Calculated properties

Formula & Theory & Remark & Result \\
\hline
orthorhombic perovskite GdGaO$_3$(001) grown on cubic Si(100), lattice match 3 & r2SCAN+rVV10 & - & interface separation energy 1.95 J/m^2; closest atomic contact across the interface 1.67 Å; interface dipole -1.53 eV \\
CaF2-type NiSi$_2$(110) grown on orthorhombic Ag$_3$Sn(100) & r2SCAN+rVV10 & - & interface separation energy 1.42 J/m^2; closest atomic contact across the interface 2.57 Å; contact potential difference Φ(NiSi$_2$) − Φ(Ag$_3$Sn) -0.0117 eV \\
tetragonal Pt$_2$Si(101) grown on cubic HfO$_2$(111) & r2SCAN+rVV10 & this method failed a lab check: work of separation & interface separation energy 0.72 J/m^2 \\
cubic PbSe(111) grown on rhombohedral Bi$_2$Te$_3$(0001) & r2SCAN+rVV10 & - & interface separation energy 0.342 J/m^2; closest atomic contact across the interface 3.47 Å; interface dipole -0.189 eV \\
tetragonal Ta$_4$N$_5$(100) grown on δ-TaNi$_3$(010) & r2SCAN+rVV10 & - & interface separation energy 3.96 J/m^2; closest atomic contact across the interface 1.87 Å; contact potential difference Φ(Ta$_4$N$_5$) − Φ(TaNi$_3$) -1.32 eV \\
Pa-3 MgSe2(100) on Fm-3m CaTe(100) & r2SCAN+rVV10 & - & interface separation energy 0.756 J/m^2; closest atomic contact across the interface 2.89 Å; interface dipole 0.903 eV \\
body-centered cubic Ta(110) grown on cubic BaMoO$_3$(110) & r2SCAN+rVV10 & - & interface separation energy 2.75 J/m^2; closest atomic contact across the interface 2.05 Å; contact potential difference Φ(Ta) − Φ(BaMoO$_3$) 1.49 eV \\
Pmc21 InGaN2(100) [wurtzite (11-20)] on I-42d CuAlS2(101) & r2SCAN+rVV10 & - & interface separation energy 1.39 J/m^2; closest atomic contact across the interface 1.84 Å; interface dipole -0.91 eV \\
P63/mmc Zr2InN(0001) on I4/mmm Bi2O2Te(101) & r2SCAN+rVV10 & this method failed a lab check: work of separation & interface separation energy 3.86 J/m^2 \\
TiN(001) coating on LiTaO$_3$(10−10) (lithium niobate structure) & r2SCAN+rVV10 & this method failed a lab check: a work of adhesion's change between two substrates & work of interfacial separation per unit area 1.16 J/m^2; work of adhesion (lesser of the work of separation and twice the metal surface energy) 1.16 J/m^2; wetting angle 110 deg \\
F-43m GaSb(110) on I4/mmm OsAl2(001), fit 3 & r2SCAN+rVV10 & - & interface separation energy 1.53 J/m^2; closest atomic contact across the interface 2.49 Å; interface dipole 1.32 eV \\
cubic LaPt$_2$(100) grown on tetragonal SnO(001) & r2SCAN+rVV10 & this method failed a lab check: work of separation & interface separation energy 1.36 J/m^2 \\
cubic YSb(100) grown on delafossite PtCoO$_2$(11-20) & r2SCAN+rVV10 & - & interface separation energy 2.07 J/m^2; closest atomic contact across the interface 2.20 Å; contact potential difference Φ(YSb) − Φ(PtCoO$_2$) -0.798 eV \\
Pd(111) on TaN-ended Ta2N(10−11) (ε-Fe2N structure) & r2SCAN+rVV10 & this method failed its lab check & work of interfacial separation per unit area 3.50 J/m^2; work of adhesion (lesser of the work of separation and twice the metal surface energy) 3.50 J/m^2 \\
In(101) coating on YF$_3$(010) (β-YF3 structure) & r2SCAN+rVV10 & this method failed a lab check: a work of adhesion's change between two substrates & work of interfacial separation per unit area 0.260 J/m^2; work of adhesion (lesser of the work of separation and twice the metal surface energy) 0.264 J/m^2; wetting angle 119 deg \\
bct In(101) grown on 3C-Ag(100), lattice match 3 & r2SCAN+rVV10 & - & interface separation energy 1.64 J/m^2; closest atomic contact across the interface 2.89 Å; contact potential difference Φ(In) − Φ(Ag) -0.282 eV \\
Pnma SrCaGe(001) on Cmc21 Mg2PN3(100) & r2SCAN+rVV10 & - & interface separation energy 0.91 J/m^2; closest atomic contact across the interface 2.45 Å; interface dipole 0.60 eV \\
α-Tl(10-10) grown on TaN(10-10) (P-6m2) & r2SCAN+rVV10 & - & interface separation energy 1.00 J/m^2; closest atomic contact across the interface 2.50 Å; contact potential difference Φ(Tl) − Φ(TaN) -1.81 eV \\
Fm-3m Al(110) on Pbcn Mo2C(010), fit 2 & r2SCAN+rVV10 & - & interface separation energy 3.97 J/m^2; closest atomic contact across the interface 2.01 Å; contact potential difference Φ(Al) − Φ(Mo$_2$C) -0.276 eV \\
tetragonal BiOI(001) grown on rhombohedral NaInS$_2$(10-14) & r2SCAN+rVV10 & - & interface separation energy 0.310 J/m^2; closest atomic contact across the interface 3.29 Å; interface dipole -0.372 eV \\
half-Heusler LiAlGe(110) grown on cubic Ge(110) & r2SCAN+rVV10 & - & interface separation energy 2.17 J/m^2; closest atomic contact across the interface 2.50 Å; interface dipole -0.851 eV \\
Pb(111) coating on Ni$_2$B(101) (CuAl2 structure) & r2SCAN+rVV10 & - & work of interfacial separation per unit area 2.29 J/m^2; work of adhesion (lesser of the work of separation and twice the metal surface energy) 0.93 J/m^2; wetting angle 0 deg; interfacial separation 1.82 Å \\
D019 Ti$_3$Al(0001) grown on hexagonal AuSn(0001) & r2SCAN+rVV10 & - & interface separation energy 3.15 J/m^2; closest atomic contact across the interface 2.48 Å \\
Ce(001) coating on LiCl(110) (rock salt structure) & r2SCAN+rVV10 & this method failed a lab check: a work of adhesion's change between two substrates & work of interfacial separation per unit area 0.64 J/m^2; work of adhesion (lesser of the work of separation and twice the metal surface energy) 0.64 J/m^2; wetting angle 124 deg \\